Calculated properties

We ran r²SCAN+rVV10 on Ca5Ga2Sb6 (Pbam) and found that its average volume per atom is 29 Å^3/atom. We ran DFT (r2SCAN) on AgIrTeO₆ (P3̄1c, no. 163) (at 600 K) and found that its median group velocity of heat-carrying phonons along the direction of highest thermal conductivity is 2.0 km/s and its median lifetime of the phonons responsible for heat conduction along the easiest heat-flow direction is 5.4 ps.